Computed values

According to DFT-r2SCAN, a BaSn2O3(111) slab (C2/c) (top layer Sn, then Ba, from the bulk band edges) has a surface electron affinity of 2.54 eV.
According to DFT-HSE06, a SnSiS3(110) slab (P21/c) (top layer S (out of 3 S), then S, S (out of SnS), Si, Si, S, Sn (out of SnS), 2 S (out of 3 S) and Sn, from the bulk band edges) has a surface electron affinity of 4.02 eV.
According to DFT-r2SCAN, the (100) surface of Ca3HfZr2N6 (C2/m) (ending in N over CaZr, N, N and CaHf, from the bulk band edges) has a surface electron affinity of 2.63 eV.
At the DFT-HSE06 level, a Heusler Fe2TiSi(110) slab (top layer Fe2TiSi, then Fe2TiSi, from the bulk band edges) shows a surface electron affinity of 2.74 eV.